DFT results

formula & space group & method & remark & total spin moment [μB/formula unit] \\
\hline
MgNiCuSb & F-43m & DFT-r2SCAN & - & 0.00 \\
tetragonal barium strontium ruthenium oxide Ba₂SrRuO₆ & No. 87 & PBEsol+SOC & not the ground state & 1.95 \\
Ba3Ti4O9 & C2 & r2SCAN+U & - & 0.00 \\
orthorhombic cesium iron nickel fluoride CsFeNiF₅ & No. 74 & DFT-r2SCAN & another spin order may be lower & 2.0 \\
NiFe2Cl6 & C2/m & r2SCAN+U+rVV10 & - & 0.00 \\
CeNiSn3 & Cmmm & DFT-r2SCAN & - & 0.00 \\
tetragonal intermetallic NiPd & No. 141 & DFT-PBEsol & - & 1.05 \\
orthorhombic Cu₂SO₄ & No. 70 & DFT-r2SCAN & - & 0.00 \\